Calculated properties

AgZn3Ga [Cmcm] by DFT (r2SCAN) => rigidity modulus 38.5 GPa, elastic modulus 100 GPa, lateral contraction ratio ν 0.30, D_calc 7.92 g/cm3, bulk modulus 82.3 GPa, universal anisotropy index A^U 0.42
LaGaSi [#51] by DFT (r2SCAN) => rigidity modulus 56.6 GPa, elastic modulus 138 GPa, lateral contraction ratio ν 0.22, D_calc 5.81 g/cm3, bulk modulus 79.2 GPa, universal anisotropy index A^U 0.16
Tb4Sc3Se7 [#166] by DFT (r2SCAN) => rigidity modulus 39 GPa, elastic modulus 101 GPa
V3C2 [#166] by DFT (r2SCAN) => rigidity modulus 156 GPa, elastic modulus 388 GPa
Sc2ZrP2 [P4/mbm] by DFT (r2SCAN) => rigidity modulus 74.9 GPa, elastic modulus 182 GPa, lateral contraction ratio ν 0.22, D_calc 4.44 g/cm3, bulk modulus 108 GPa, universal anisotropy index A^U 0.07
Ti2Ag5B2 [#59] by DFT (r2SCAN) => rigidity modulus 57 GPa, elastic modulus 147 GPa
Zn2TeO5 [#15] by DFT (r2SCAN) => rigidity modulus 45.9 GPa, elastic modulus 125 GPa, lateral contraction ratio ν 0.36, D_calc 6.29 g/cm3, bulk modulus 150 GPa, universal anisotropy index A^U 1.5
Li2NiMn(PO4)2 [#26] by r2SCAN+U => rigidity modulus 55 GPa, elastic modulus 139 GPa
MgHfAs2 [#166] by DFT (r2SCAN) => rigidity modulus 50.1 GPa, elastic modulus 126 GPa, lateral contraction ratio ν 0.25, D_calc 7.13 g/cm3, bulk modulus 85.4 GPa, universal anisotropy index A^U 0.19
CoRhPt6 [#123] by DFT (r2SCAN) => rigidity modulus 96.1 GPa, elastic modulus 255 GPa, lateral contraction ratio ν 0.33, D_calc 18.8 g/cm3, bulk modulus 246 GPa, universal anisotropy index A^U 0.42
ZrCoP [#62] by DFT (r2SCAN) => rigidity modulus 123 GPa, elastic modulus 309 GPa, lateral contraction ratio ν 0.25, D_calc 7.27 g/cm3, bulk modulus 205 GPa, universal anisotropy index A^U 0.10
K2GeSe3 [#2] by r2SCAN+rVV10 => rigidity modulus 8.6 GPa, elastic modulus 22.2 GPa, lateral contraction ratio ν 0.29, D_calc 3.49 g/cm3, bulk modulus 17.6 GPa, universal anisotropy index A^U 1.5; vs lab value: density = 3.48 g/cm³ (triclinic, directly measured density)
TaNi4Pd [F-43m] by DFT (r2SCAN) => rigidity modulus 118 GPa, elastic modulus 305 GPa, lateral contraction ratio ν 0.29, D_calc 12 g/cm3, bulk modulus 243 GPa, universal anisotropy index A^U 0.03
Ta3Ru2 [#166] by DFT (r2SCAN) => rigidity modulus 100 GPa, elastic modulus 265 GPa
ZnMnO2 [#33] by r2SCAN+U => rigidity modulus 32 GPa, elastic modulus 89 GPa
Ba2GeO4 [Pna21] by DFT (r2SCAN) => rigidity modulus 31 GPa, elastic modulus 81 GPa